| crystal | symmetry | functional | volume of the unit cell [Å³] | number of formula units Z | volume per atom [Å³] |
|---|---|---|---|---|---|
| Y2ScNiZn2 | P2/m | HISS | 122.3 | 1 | 20.39 |